DFT results

[r2SCAN] N1 Sc2 Zn1 (P6_3/mmc, #194): magnetic moment = 0.00 μB per formula unit
[r2SCAN+SOC] L21 FeCo2Ga: magnetic moment = 5.16 μB per formula unit
[r2SCAN+rVV10] Al1 As1 Ga5 Sb5 (Pmm2, #25): magnetic moment = 0.00 μB per formula unit
[r2SCAN] L12 PtNi3 (Pm-3m): magnetic moment = 2.85 μB per formula unit
[r2SCAN] Ti2TcNiCuGa (P3m1): magnetic moment = 0.00 μB per formula unit
[r2SCAN] Mo3 Si4 (I4/mmm, #139): magnetic moment = 0.00 μB per formula unit
[r2SCAN] Hf1 N1 Ta2 (P4/nmm, #129): magnetic moment = 0.00 μB per formula unit
[r2SCAN] O4 Pb1 Sn2 (P4_2/mbc, #135): magnetic moment = 0.00 μB per formula unit
[rev-vdW-DF2] S1 Se1 U1 (Pnma, #62): magnetic moment = 1.98 μB per formula unit
[r2SCAN] Cu4 Mg1 O3 (P-4m2, #115): magnetic moment = 0.00 μB per formula unit
[PBE] Na5LiAs2 (Pmmn): magnetic moment = 0.00 μB per formula unit
[r2SCAN+rVV10] Ag1 Al4 Cu3 Te8 (P1, #1): magnetic moment = 0.00 μB per formula unit
[r2SCAN] Fe7Al (Im-3m): magnetic moment = 17.89 μB per formula unit
[r2SCAN] Ba1 Fe2 La2 O7 (I4/mmm, #139): magnetic moment = 0.00 μB per formula unit
[r2SCAN] La2 O6 Ru1 Sc1 (P4/mmm, #123) (remark: another spin order may be lower): magnetic moment = 1.0 μB per formula unit
[r2SCAN+D4] Cl2 H6 O5 P2 (P1, #1): magnetic moment = 0.00 μB per formula unit
[r2SCAN+U] B2 Cr1 H1 Li1 O6 (Cc, #9): magnetic moment = 2.00 μB per formula unit
[optB88-vdW] Co2 Ta1 (Fd-3m, #227): magnetic moment = 0.25 μB per formula unit
[optB86b-vdW] Mo1 S5 Se3 V3 (P3m1, #156) (remark: another spin order may be lower): magnetic moment = 2.44 μB per formula unit
[r2SCAN+rVV10] pyrochlore Hg2Ta2O7: magnetic moment = 0.00 μB per formula unit
[r2SCAN] Al2 O1 Y4 (I4/mmm, #139): magnetic moment = 0.00 μB per formula unit
[rev-vdW-DF2] C1 N4 Ti2 V3 (P-6m2, #187) (remark: another spin order may be lower): magnetic moment = 1.00 μB per formula unit
[HSE06] Ge1 N2 Sr1 (P2_1/c, #14): magnetic moment = 0.00 μB per formula unit
[r2SCAN] Co1 Ir1 Ti2 (P4/mmm, #123): magnetic moment = 1.75 μB per formula unit
[r2SCAN] Co1 Gd3 Ge2 (Pnma, #62): magnetic moment = 21.03 μB per formula unit
[r2SCAN] Al6 Co1 Cu3 Ni2 (Pm, #6) (remark: another spin order may be lower): magnetic moment = 0.67 μB per formula unit
[revPBE] Fe2(SeO3)3 (P63/m) (remark: in its own antiferromagnetic order): magnetic moment = 0.00 μB per formula unit
[r2SCAN+rVV10] Hf1 S5 Se1 Zr1 (Pm, #6): magnetic moment = 0.00 μB per formula unit
[r2SCAN] Ba3 O5 Si1 (I4/mcm, #140): magnetic moment = 0.00 μB per formula unit
[r2SCAN] Ba3 Ce1 Np2 O9 (P-3m1, #164): magnetic moment = 0.00 μB per formula unit
[r2SCAN] Ge6 Rh7 Tm4 (Im-3m, #229) (remark: 4f moments left out): magnetic moment = 0.00 μB per formula unit
[r2SCAN] As7 Cd4 Ce1 Li1 Sr4 (P6_3/mmc, #194): magnetic moment = 0.00 μB per formula unit